Computed values

## chalcopyrite AgGaS₂
PBEsol results
unit cell volume (Z = 4): 334.8 Å³
volume per atom: 20.92 Å³

## Ca(OH)Br in C2/m
r2SCAN+rVV10 results
unit cell volume: 282.7 Å³
number of formula units Z: 4

## MgZrCu₄ in F4̄3m
r2SCAN+rVV10 results
unit cell volume: 340.1 Å³
number of formula units Z: 4
volume per atom: 14.17 Å³

## Zr₂MnVPt₄ in Cmmm
r2SCAN+rVV10 results
unit cell volume (Z = 2): 260.5 Å³

## La₂SbO₂ in I4/mmm
r²SCAN results
unit cell volume (10 atoms): 230.8 Å³

## LiAgV₂O₄F₄ in P2/c
r²SCAN results
unit cell volume (Z = 2): 273.8 Å³

## AgMn₂InTe₄ in I4̄2m
PBEsol results
unit cell volume: 492.0 Å³
number of atoms in the cell: 16
volume per atom: 30.75 Å³

## Mn₂SiGe in P2₁
r²SCAN results
remark: doubtful
unit cell volume: 101.0 Å³
number of formula units Z: 2

## tetragonal YNbO₄ in I4₁/a
PBEsol results
unit cell volume (Z = 4): 290.7 Å³

## BaSbAsO₆ in P312
SevenNet-l3i5+D3(BJ) (machine-learned potential) results
unit cell volume (9 atoms): 134.3 Å³

## Pb₂Sn₃HgTe₆ in Cm
PBEsol results
unit cell volume (Z = 2): 747.6 Å³
volume per atom: 31.15 Å³

## K2ScH4 in I4/mmm
r²SCAN results
unit cell volume (14 atoms): 233.8 Å³

## Cu₂Co₂PtNi in P4/mmm
r²SCAN results
unit cell volume: 71.53 Å³
number of atoms in the cell: 6

## SmZn₄ in I4/mmm
PBE results
unit cell volume: 187.5 Å³
number of formula units Z: 2

## CoPd₄Al₅ in P4/mmm
PBEsol results
unit cell volume (Z = 1): 135.3 Å³

## CaSnP2 in I-42d
r²SCAN results
unit cell volume (Z = 4): 431.1 Å³